First-principles data

According to PET-OMat-S (machine-learned potential), BeNiS4Zn2 (I-42m) has a cell volume per atom of 18.0 Å³ per atom.